compound; space group; method; wavelength (dip in reflectance) [nm]; reflectance (dip in reflectance) [%]
Y5Pd2Bi; I4/mcm; r2SCAN; 460; 34
Rh2InSn; I4/mmm; r2SCAN; 690; 47
TiNbMoPd; P4mm; r2SCAN; 390; 52
LuNiPb; P-62m; r2SCAN; 510; 46
Zr2Ti3Ni2; C2/m; r2SCAN; 540; 51
Mg4Zn3Ga; R-3m; r2SCAN; 520; 66
TiTaCrCo; F-43m; r2SCAN; 580; 56
SrSnAs; P4/nmm; r2SCAN+rVV10; 740; 38
ZrTi2Co2; Cmc21; r2SCAN; 570; 54
MgZrSb2; P-3m1; r2SCAN+rVV10; 530; 37
Nd3Cu4Ge4; Immm; r2SCAN; 610; 44
HfNiIrAl; F-43m; r2SCAN; 460; 36
Ni5Al6; Immm; r2SCAN; 580; 38
SrMgGa2; Pnma; r2SCAN; 690; 47
Ta3Sb2S6; P63/mcm; r2SCAN; 480; 33
TiRh6Al5; Cmmm; r2SCAN; 600; 41